Compound  Space group  Functional  Unit cell volume (Z = 4) [Å³]
In3 Sn1 Sr3  C2/m  r2SCAN  941.4